Simulation summary

[DFT (r2SCAN)] ScZrN2 in P4/mmm: magnetization M = 0.0 μB/atom
[MS2] chromium boride (Cr3B4) in Immm: magnetization M = 0.3 μB/atom
[r2SCAN+U] Ra2UHfO6 in Fm-3m: magnetization M = 0.0 μB/atom
[DFT (r2SCAN)] manganese phosphide (Mn5P) in Cmmm: magnetization M = 0.4 μB/atom
[DFT (r2SCAN)] La-Ti compound La8Ti in I4/mmm: magnetization M = 0.1 μB/atom
[DFT (r2SCAN)] AlYbNaH2F4 in P321: magnetization M = 0.0 μB/atom
[r2SCAN0] Ni2TmB2C in I4/mmm (remark: 4f moments left out): magnetization M = 0.0 μB/atom
[r2SCAN+rVV10] AgNb3VS8 in R3m: magnetization M = 0.2 μB/atom